When Sr3GeO5 (P-43m) is calculated with DFT-r2SCAN, the square of the largest thickness-shear coupling factor k is 10.7 %, the maximum effective transverse piezoelectric stress constant of a clamped thin film is 0.74 C/m² and the largest energy harvesting figure of merit e_31,f²/ε is 5.8 GPa. We ran DFT-r2SCAN on Cu2Ir4B3 (Amm2) and found that its interband ε_2 at 0.5 eV is 32, its interband ε_2 at 0.75 eV is 27, its interband ε_2 at 1 eV is 15, its interband ε_2 at 1.25 eV is 18, its interband ε_2 at 1.5 eV is 21 and its interband ε_2 at 2 eV is 16. We ran r2SCAN+U on yttrium orthocobaltite (YCoO3) (Pnma) (remark: without LO-TO splitting) and found that its highest Γ-point phonon frequency is 680 cm-1. We ran GW (G0W0@r2SCAN) on Ga3AlSb4 (P-43m) and found that its calculated band-gap energy is 1.1 eV. When Sn4PtRhSr2 (Amm2) is calculated with DFT-r2SCAN, the elastic tensor component C11 is 100 GPa, the elastic tensor component C12 is 74.5 GPa, the elastic tensor component C13 is 33.0 GPa, the elastic tensor component C22 is 125 GPa, the elastic tensor component C23 is 39.4 GPa and the elastic tensor component C33 is 74.3 GPa. When Ag2Ni3HP3O12 (Ima2) is calculated with r2SCAN+U shifted to the HSE06 gap, the n(0) is 1.80, the electronic part of the relative permittivity (ε_el) is 3.22, the 589 nm refractive index is 1.82, the birefringence in the long-wavelength limit is 0.037, the optical birefringence at 589 nm is 0.040 and the Abbe coefficient is 48. We ran DFT-PBEsol on Na2KSb (R3m) and found that its compression modulus is 12 GPa. When MnMg2LiO4 (I-4m2) is calculated with DFT-HSE06, the largest sphere-integrated Mn moment magnitude is 3.38 Bohr magnetons. We ran DFT-r2SCAN on CuRh4Zr3 (Pmmm) and found that its interband ε_2 at 3 eV is 22 and its interband ε_2 at 5 eV is 13. When β-iron(III) molybdate (element: Li) is calculated with r2SCAN+U, the mean binding energy of lithium atoms in the host's interstices is 3.05 eV, the average open-circuit voltage (OCV) for Li insertion is 3.05 V, the volumetric strain ΔV/V_0 due to filling with Li is 2.0 %, the lithium atoms accommodated per host formula unit is 2 and the energy above the convex hull of competing phases when fully loaded with lithium is 25 meV per atom. We ran DFT-r2SCAN on RhNiFeNb (Pmmm) and found that its elastic tensor component C11 is 300 GPa, its elastic tensor component C12 is 179 GPa, its elastic tensor component C13 is 161 GPa, its elastic tensor component C22 is 289 GPa, its elastic tensor component C23 is 152 GPa and its elastic tensor component C33 is 369 GPa. We ran DFT-r2SCAN on pyrochlore terbium ruthenate and found that its mean Tb on-site force constant is 201 N/m, its mean Ru on-site force constant is 441 N/m and its mean O on-site force constant is 202 N/m.